Calculated properties

formula & space group & functional & spin magnetisation [T] & measured \\
\hline
Co$_2$Ni$_5$Rh$_4$ & C2/m, no. 12 & r2SCAN with spin–orbit coupling & 1.03 & - \\
Co$_3$Pt & I4/mmm, no. 139 & r2SCAN with spin–orbit coupling & 1.50 & Co3Pt (phase not stated): saturation magnetisation = 1.382 T (chemically ordered) \\